When tetragonal Y<sub>2</sub>VO<sub>8</sub>P (I-4m2, no. 119) (at 300 kelvin) is calculated with DFT-r2SCAN, the median free path (heat carriers) is 31 nm, the median speed (heat carriers) is 3.6 km/s and the median lifetime (heat carriers) is 8.0 ps. When Li on the Nb site (LiNb) in monoclinic trilithium niobate (P2/c, no. 13) is calculated with r²SCAN with HSE06 band edges, the transition level above valence band (0/-1) is 1.80 eV, the transition level below conduction band (0/-1) is 3.68 eV, the transition level above valence band (-1/-2) is 2.17 eV, the transition level below conduction band (-1/-2) is 3.31 eV, the transition level above valence band (-2/-3) is 2.80 eV and the transition level below conduction band (-2/-3) is 2.68 eV. When cubic PtGeTe (P2<sub>1</sub>3, no. 198) is calculated with DFT-HSE06, the computed band gap is 0.48 eV. When a neutral interstitial O atom (O<sub>i</sub>) in trigonal GaIn<sub>2</sub>Sc<sub>3</sub>N<sub>6</sub> (P-3m1, no. 164) (36-atom supercell, referenced to the pure elements) is calculated with DFT-r2SCAN, the defect formation energy is -0.01 eV.